Computed values

Compound; Space group; Method; Span between the two doping limits [eV]
Cu2CdGeTe2S2; C2; derived from HSE06, and from the study of doping limits (r2SCAN+rVV10, against HSE06's band edges); 0.64